r²SCAN gives NaCaNi2Ti8N12 (C2/m) a cell volume of 493.0 Å³ and a number of formula units Z of 2.

r²SCAN predicts that CaPtSi (P2_13) has a cell volume (Z = 4) of 255.4 Å³ and a volume per atom of 21.28 Å³.

r²SCAN gives V2Ag3Au5 (Amm2) a cell volume of 340.4 Å³ and a number of formula units Z of 2.

GGA-PBEsol predicts that Rb2CaBr4 (I4/mmm) has a cell volume of 533.0 Å³ and a number of atoms in the cell of 14.

revTPSS predicts that Re3H (R-3c) has a cell volume (hexagonal axes, 24 atoms) of 271.7 Å³ and a volume per atom of 11.32 Å³.

LDA predicts that MgZn4S5 (R3m) has a cell volume (hexagonal axes) of 578.2 Å³ and a number of formula units Z of 3.

r2SCAN+rVV10 predicts that NiAu4S3 (P-1) has a cell volume of 591.7 Å³ and a number of atoms in the cell of 32.

PET-MAD-S 1.6 (machine-learned potential) predicts that Cd3Mg5 (Pmm2) has a cell volume (8 atoms) of 171.5 Å³ and a volume per atom of 21.43 Å³.